Computed values

DFT-r2SCAN gives Tm2Pd2Pb [P4/mbm] a number of electrons in occupied 6p states per Pb atom of 2.9 and a centre of gravity of the occupied Pb 6p states with respect to the Fermi energy of -2.68 eV.
r2SCAN+rVV10 predicts that C12H16N2O5 [No. 2] has a number of electrons in occupied 2p states per N atom of 3.6 and a VBM-referenced center of mass of the occupied N 2p partial DOS of -5.94 eV.
r2SCAN+rVV10 gives amorphous (HfO2)0.636(Ta2O5)0.156(SiO2)0.208 (remark: a learned potential made the glass; this method failed its lab check; its conductivities tend to be low) an AF thermal conductivity at 300 K of 0.673 W/mK and a heat diffusivity at 300 K of 0.295 mm²/s.
DFT-r2SCAN predicts that Ti2Pd8Au [C2/m] has an unscreened free-carrier plasma energy ħω_p of 3.51 eV, a minimum principal-axis bare plasma energy ħω_p,min of 3.37 eV, a lowest volume plasmon energy Ep of 8.72 eV, a Q_LSP (−ε′/ε″) at 633 nm of 0.03, a solar absorptance of an opaque sample of 36 % and a luminous transmittance of a 10 nm thick film of 14 %.